Computed values

SrAl<sub>4</sub> in I4/mmm / DFT-r2SCAN / electric field gradient (EFG) V<sub>zz</sub> at strontium nuclei 1.68 ×10²¹ V/m² / Sr quadrupolar asymmetry parameter η<sub>Q</sub> 0.00 / magnitude of the Sr quadrupole coupling constant 12.4 MHz / maximum strontium nuclear quadrupole resonance (NQR) frequency 2.07 MHz
LaCuS2 in P21/c / DFT-HSE06 / calculated E<sub>g</sub>^dir 2.19 eV / calculated SOC-corrected band gap 2.18 eV
Y<sub>2</sub>RhPtGa<sub>4</sub> in Amm2 / DFT-r2SCAN / 4d orbital population per Y atom (occupied states) 2.0 / occupied Y 4d band center relative to the Fermi level -2.61 eV / 4d orbital population per Rh atom (occupied states) 8.4 / occupied Rh 4d band center relative to the Fermi level -2.41 eV / 5d orbital population per Pt atom (occupied states) 8.9 / occupied Pt 5d band center relative to the Fermi level -3.73 eV
rock-salt GeSe, CB electrons / HSE06 with spin–orbit coupling / thermoelectric power at 300 K and a carrier density of 1e+18 cm⁻³ -303 uV/K / thermoelectric power at 300 K and a carrier density of 1e+19 cm⁻³ -181 uV/K / thermoelectric power at 300 K and a carrier density of 1e+20 cm⁻³ -86 uV/K / thermoelectric power at 300 K and a carrier density of 1e+21 cm⁻³ -45 uV/K
Sr3Al8 in Immm / DFT-r2SCAN / volumetric mass density 2.90 g/cm^3
IrIn<sub>3</sub>F in Cmmm / r²SCAN+rVV10 / average volume per atom 26 Å3/atom
LaSn<sub>2</sub> in Cmmm / DFT-r2SCAN / a-axis resistivity at 300 K 29 μΩ·cm / resistivity ρ<sub>b</sub> at T = 300 K 56 μΩ·cm / ρ<sub>c</sub>(300 K) 38 μΩ·cm
Mo<sub>2</sub>RhCu in Pmmm / vdW-DF-C09 / mean density of states in a window of roughly ±0.2 eV centred on E<sub>F</sub> 0.687 states/eV per atom / average Fermi velocity 4.427 10⁵ m/s
ZnIn<sub>4</sub>P<sub>4</sub>S in R3m, holes / r²SCAN with spin–orbit coupling (remark: The undoped crystal's own electrons and holes change the coefficient by 10 μV/K or more up to 10¹⁸ per cm³ at 900 K, and the second set's often at heavier doping and lower temperature too. Those values hang on the gap, and on giving electrons and holes the same relaxation time. r2SCAN usually makes a gap too narrow. HSE06 gives these bands a gap of 1.36 eV) / thermoelectric power at 300 K and a carrier density of 1e+18 cm⁻³ 470 uV/K / thermoelectric power at 300 K and a carrier density of 1e+19 cm⁻³ 280 uV/K / thermoelectric power at 300 K and a carrier density of 1e+20 cm⁻³ 131 uV/K
Pt<sub>3</sub>Ni in P4/mmm, uniaxially strained by +0.8% along [001] / PET-OMat-S (machine-learned potential) / average volume per atom 14 Å3/atom
LaAg<sub>2</sub>Zn<sub>5</sub> in Immm / DFT-r2SCAN / electric field gradient (EFG) V<sub>zz</sub> at lanthanum nuclei -11.0 ×10²¹ V/m² / La quadrupolar asymmetry parameter η<sub>Q</sub> 0.30 / magnitude of the La quadrupole coupling constant 54.5 MHz / maximum lanthanum nuclear quadrupole resonance (NQR) frequency 11.6 MHz / electric field gradient (EFG) V<sub>zz</sub> at silver nuclei -5.22 ×10²¹ V/m² / Ag quadrupolar asymmetry parameter η<sub>Q</sub> 0.07
LiCuPu<sub>2</sub>S<sub>5</sub> in Cmc2<sub>1</sub> / DFT-r2SCAN / DOS(E<sub>F</sub>) 0.63 per eV per atom
BaGa<sub>2</sub>Te<sub>2</sub>S<sub>2</sub> in Cccm, temp. 300 K / r²SCAN+rVV10 / lattice thermal conductivity 1.5 W/(m·K) / isotopically pure lattice thermal conductivity 1.5 W/(m·K) / lattice thermal conductivity of a polycrystal with 100 nm grains 1.2 W/(m·K) / phonon thermal diffusivity 1.2 mm²/s / volumetric specific heat at constant volume 1.26 MJ/(m³ K) / heat-capacity-weighted anharmonic linewidth-to-frequency ratio in percent 2.0
Li<sub>2</sub>C<sub>5</sub>O<sub>5</sub>·2H<sub>2</sub>O in C2/c / r²SCAN+rVV10 / 1s orbital population per H atom (occupied states) 0.4 / occupied H 1s band center relative to the valence band maximum -7.92 eV / 2p orbital population per C atom (occupied states) 2.3 / occupied C 2p band center relative to the valence band maximum -6.65 eV / 2p orbital population per O atom (occupied states) 4.8 / occupied O 2p band center relative to the valence band maximum -4.42 eV
CaYPdAu in F-43m / DFT-r2SCAN / average Bader volume of Ca 13.1 Å³ / average Bader volume of Y 16.0 Å³ / average Bader volume of Pd 28.4 Å³ / average Bader volume of Au 31.0 Å³
ordered Cd<sub>0.5</sub>Hg<sub>0.5</sub>PbS<sub>0.5</sub>Te<sub>1.5</sub> in Pm / DD-r²SCANH+SOC / calculated band gap 1.3 eV
ordered Hf<sub>0.5</sub>Zr<sub>0.5</sub>O<sub>2</sub> in Pc, yttrium–yttrium complex (YZr–YZr), alloy with ordered site occupancy / DFT-HSE06 (remark: the host may rearrange around Y_Zr–Y_Zr(+1)) / spin magnetic moment in the +1 charge state 1 Bohr magnetons
CaGa<sub>4</sub>O<sub>7</sub> in C2/c, lead dopant on a gallium site (PbGa) (site 2 of 2), 1/8 substitution / DFT (LDA) (remark: doubtful: it includes the strain energy of another functional's geometry) / ΔE<sub>sub</sub> 3.7 eV
Ba3SrSi2O8 in P-3m1 / r²SCAN shifted to the HSE06 gap / E<sub>onset</sub> (direct absorption, α = 1/μm) 6.20 eV / calculated absorption onset relative to the band gap 0.03 eV / E<sub>onset</sub> (direct absorption, α = 10/μm) 6.71 eV / α<sub>dir</sub>(589 nm) 0.00 per μm / theoretical maximum power conversion efficiency of a 0.5 μm thick solar cell from direct absorption 0.0 %
Cs<sub>2</sub>KMo<sub>3</sub>F<sub>12</sub> in R-3m / r²SCAN+U / energy above the convex hull 10 meV per atom / volumetric mass density 4.04 g/cm^3
Ti<sub>3</sub>Zn<sub>2</sub>O in P4<sub>1</sub>32 / DFT-r2SCAN / magnetic polarization J 0.23 T / degree of spin polarisation at the Fermi energy -35 %
Ca<sub>2</sub>CuGe<sub>2</sub> in C2/m, (001)-oriented surface, CaGe termination above CaGe / DFT-r2SCAN / work function Φ 3.3 eV
Sc<sub>2</sub>AuAl in P4/mmm / DFT-r2SCAN / NN Sc–Au separation 2.91 Å / NN Sc–Al separation 2.97 Å
TaCoNiGa in F-43m, constrained to the TaCoNiAl lattice / DFT (LDA) / total magnetic moment per atom 0.0 Bohr magnetons per atom
Y4AsS2 in C2/m / DFT-r2SCAN / electric field gradient (EFG) V<sub>zz</sub> at arsenic nuclei -5.33 ×10²¹ V/m² / As quadrupolar asymmetry parameter η<sub>Q</sub> 0.87 / magnitude of the As quadrupole coupling constant 40.1 MHz / maximum arsenic nuclear quadrupole resonance (NQR) frequency 22.4 MHz / electric field gradient (EFG) V<sub>zz</sub> at sulfur nuclei -1.28 ×10²¹ V/m² / S quadrupolar asymmetry parameter η<sub>Q</sub> 0.07
AgYO<sub>2</sub> in P6<sub>3</sub>/mmc / DFT-r2SCAN / volumetric mass density 6.695 g/cm^3 / mean nearest-neighbour distance 2.354 Å / a 3.445 Å / c 11.04 Å / average nearest-neighbor distance at the 6-coordinate Ag site 2.586 Å
amorphous LaAlO3, Cl on O's site, mean over sites, Fermi level at the valence band's top, against Cl2 molecules and O2 molecules / DFT-HSE06 (remark: this method failed its lab check; a learned potential made the glass; the carrier often lies away from the defect) / formation energy in charge state 0 4.45 eV / formation energy in charge state -1 8.99 eV
K<sub>2</sub>Ni(C<sub>4</sub>O<sub>2</sub>S<sub>2</sub>)<sub>2</sub>·2H<sub>2</sub>O in P2<sub>1</sub>/c / r²SCAN+rVV10 shifted to the HSE06 gap / calculated absorption onset relative to the band gap 0.13 eV / E<sub>onset</sub> (direct absorption, α = 10/μm) 3.47 eV / α<sub>dir</sub>(589 nm) 0.00 per μm / theoretical maximum power conversion efficiency of a 0.5 μm thick solar cell from direct absorption 3.7 %
PtS<sub>2</sub>Cl<sub>2</sub> in C2/m, [010] axis strained by +2.4%, remaining dimensions unchanged / rVV10 / frequency of the lowest Γ-point optical mode (negative values denote imaginary frequencies) 93.91 cm^-1
K2TaNbO6 in Cm, +2% uniaxial strain along [001], other dimensions held / r²SCAN+D3(BJ)-ATM / hole eff. mass (directional harmonic avg.) 1.676 m₀
ordered Cs<sub>0.75</sub>Na<sub>0.25</sub>Pb in Cmcm / DFT-r2SCAN / 5p orbital population per Cs atom (occupied states) 6.0 / occupied Cs 5p band center relative to the valence band maximum -10.20 eV / 6s orbital population per Pb atom (occupied states) 1.7 / occupied Pb 6s band center relative to the valence band maximum -7.75 eV / 6p orbital population per Pb atom (occupied states) 2.9 / occupied Pb 6p band center relative to the valence band maximum -1.22 eV
RuNO<sub>2</sub>F<sub>6</sub> in Cmmm, at 3 gigapascals / HSE06+D3(BJ) (remark: without LO-TO splitting) / highest phonon wavenumber at q = 0 (without LO–TO splitting) 2535 cm^-1